| Crystal | Symmetry | System | Theory | Result |
|---|---|---|---|---|
| KNa2InCl4 | P2/m | - | r2SCAN+rVV10 | mean atomic volume 26.0 Å³/atom |
| Mg2Sn2As3P | C2 | - | r2SCAN+rVV10 | principal EFG component Vzz at the P site -8.33 ×10²¹ V/m²; P quadrupolar asymmetry parameter ηQ 0.78 |
| Co₃Cu₃Sn₂ | Pmmm | - | PBEsol+SOC | mean density of states in a window of roughly ±0.2 eV centred on EF 0.948 states/eV per atom; maximum site-projected spin moment 0.771 μ_B; largest single-atom μ_orb (magnitude) 0.071 μ_B |
| Ca2Pd3O8 | R-3m | electrons | HSE06 with spin–orbit coupling | maximum S²σ/τ at room temperature 24 ×10¹⁰ W/(m K² s); maximum S²σ/τ at 600 K 36 ×10¹⁰ W/(m K² s); maximum S²σ/τ at 900 K 39 ×10¹⁰ W/(m K² s) |
| V2SiO4 | Pnma | neutral V vacancy, site 4a at 0 0 0, V-rich | r2SCAN+U | change in net magnetisation 2.8 μ_B |
| Li₄Sn₃Se₈ | C2/m | - | r2SCAN meta-GGA | crystal density 5.01 g/cc; E_hull (compound itself excluded from the hull) 57 meV/atom; cohesive energy 3.22 eV atom⁻¹ |
| Ca2Rh5AgB2 | P4/mbm | - | r2SCAN meta-GGA | worst-axis resistivity scaling figure of merit ρ0 × λ 28.3 ×10⁻¹⁶ Ω m² |
| Ti8MoSi2 | C2/m | - | r2SCAN meta-GGA | N(EF) 0.82 per eV per atom |
| Li₆Pb₂O₇ | P1̄ | - | r2SCAN meta-GGA | cV(298 K) 0.513 J g⁻¹ K⁻¹ |
| BiIn₂AlSe₆ | C2/c | - | r2SCAN+rVV10 | mean atomic volume 29.0 Å³/atom |
| MoO₂F₂ | Cmcm | - | r2SCAN+rVV10 | u_rms(Mo) along a at 298 K 0.073 Å; square root of the b-axis mean-square displacement of Mo at 298 K 0.073 Å; rms vibrational amplitude of molybdenum in the c direction at 298 K 0.093 Å; u_rms(O) along a at 298 K 0.100 Å; square root of the b-axis mean-square displacement of O at 298 K 0.104 Å; rms vibrational amplitude of oxygen in the c direction at 298 K 0.128 Å |
| SrFI/tin disulfide van der Waals heterostructure | - | - | r2SCAN+rVV10 | binding energy per unit area 9.96 meV/Å^2; interlayer distance 3.65 Å; interface dipole (ID) -0.0473 eV |
| Pd4AlGe3 | Cm | (31-2) surface | r2SCAN meta-GGA | surface energy 1.02 J/m² |
| Sr₃S₂Se | P3̄m1 | - | PET-OMAD-S (machine-learned potential) | G_VRH 30.11 GPa; Young's modulus (Voigt–Reuss–Hill average) 74.66 GPa; C11 85.42 GPa; C12 24.79 GPa; C13 33.04 GPa; C33 77.60 GPa |
| CsAg₂Sc₃Te₆ | C2/m | - | r2SCAN+rVV10 | hull distance 6 meV/atom; cohesive energy 4.04 eV atom⁻¹; crystal density 5.57 g/cc; E_form (SOC) -1.134 eV atom⁻¹ |
| LuSeF | P6₃/mmc | - | PET-MAD-S 1.6 (machine-learned potential) | mean atomic volume 17.5 Å³/atom |